| compound | space group | method | result |
|---|---|---|---|
| hexagonal LuHI2 | P63/mmc | r2SCAN+D3(BJ) | unit-cell volume 203.6 Å³; number of formula units Z 2 |
| orthorhombic TaNi3 | Pmmn | EAM (force field) | unit cell volume (Z = 2) 95.45 Å³ |
| rhombohedral Co2TiSnO6 | R3 | DFT (PBEsol) | conventional cell volume (hexagonal axes, Z = 3) 317.0 Å³ |
| orthorhombic BiVO4 | Pnc2 | r2SCAN meta-GGA | conventional cell volume (24 atoms) 310.8 Å³; volume per atom 12.95 Å³ |
| hexagonal Sn3Sb4 | P63/m | DFT (PBE) | unit cell volume 560.1 Å³; number of atoms in the cell 14 |
| hexagonal Ca2Ag8ZnHg | P-6m2 | DFT (PBEsol) | unit cell volume 242.3 Å³; number of formula units Z 1 |
| orthorhombic SnPb3S3Se | Pmmm | PET-OMAD-S (machine-learned potential) | volume of the unit cell (Z = 1) 207.0 Å³ |
| triclinic C20H22N2NiO10S2 | P-1 | r2SCAN+rVV10 | unit cell volume (Z = 1) 550.6 Å³; volume per atom 9.660 Å³ |
| rhombohedral LiBiO3 | R-3 | revPBE | cell volume V (hexagonal axes) 415.4 Å³; number of atoms in the cell 30 |
| monoclinic CdPSe2S | C2/m | rVV10 | volume of the unit cell 495.8 Å³; number of formula units Z 4 |
| Y3Sc2N5 | R-3m | PET-OMAD-S+D3(BJ) (machine-learned potential) | unit-cell volume (hexagonal axes, 30 atoms) 381.1 Å³ |
| NaNdO2 | I41/amd | r2SCAN meta-GGA | cell volume (Z = 4) 246.4 Å³ |
| CePoO4 | P4/mmm | r2SCAN meta-GGA | cell volume 80.52 Å³; number of formula units Z 1 |
| α-As2Te3 | C2/m | r2SCAN0 | unit cell volume 619.8 Å³; number of formula units Z 4 |
| epsilon-Co3N | - | r2SCAN meta-GGA | conventional cell volume (8 atoms) 77.36 Å³ |
| rhombohedral Ac2AsP | R-3m | r2SCAN+rVV10 | cell volume V (hexagonal axes) 384.6 Å³; number of formula units Z 3; volume per atom 32.05 Å³ |